First-principles data

Compound; Theory; Electron barrier from the first layer into the second [eV]; Hole barrier from the first layer into the second [eV]; Calculated first layer's gap [eV]; Calculated second layer's gap [eV]
AlSb₀.₁₈₇₅As₀.₈₁₂₅/AlSb₀.₈₁₂₅As₀.₁₈₇₅ heterojunction on a (001) AlAs₀.₅Sb₀.₅ substrate; HSE06 + spin-orbit coupling; 0.284; -0.484; 1.45; 1.25
GaSb₀.₅As₀.₅/Al₀.₉₃₇₅In₀.₀₆₂₅As heterojunction on a (001) In₀.₀₆₂₅Ga₀.₉₃₇₅As substrate; HSE06 + spin-orbit coupling; -0.0553; 1.16; 0.861; 1.96